First-principles data

formula & space group & case & theory & result \\
\hline
LaNiAl & P-62m, No. 189 & - & PBEsol & density of states within about 0.2 eV of the Fermi level 0.740 states/eV per atom \\
TiNbCu3Al3 & P4mm, No. 99 & - & PET-OMAD-S (machine-learned potential) & volume 14.4 Å³ per atom \\
Sr4Cu4Si3Ge5 & Cm, No. 8 & - & PBEsol & mean distance from Si to its 3 nearest neighbours 2.421 Å; mean distance from Ge to its 3 nearest neighbours 2.474 Å \\
NaEuTi2O6 & Pmn21, No. 31 & - & r2SCAN & electron density of states mass 9.1 m_e; effective density of conduction states at 300 K 6.9e+20 per cm³; distance to the next conduction band of its spin 0.00 eV; distance to the conduction bottom of the other spin 2.11 eV; hole mass 7.1 m_e; hole density of states mass 5.0 m_e \\
Na2CdCl4 & Pbam, No. 55 & (111) face, Cl termination above Cl and Na, from the bulk band edges & HSE06 & surface ionization energy 7.97 eV \\
AcTaO4 & Cmc21 & - & r2SCAN & formation energy -3.53 eV per atom \\
orthorhombic SiS2 & Ibam & - & HSE06+D3 & theoretical band gap 3.75 eV \\
InGaPaCl6 & P-31c, No. 163 & - & r2SCAN+rVV10 shifted to the HSE06 gap & refractive index at 589 nm (across c) 1.87; refractive index at 589 nm (along c) 1.81 \\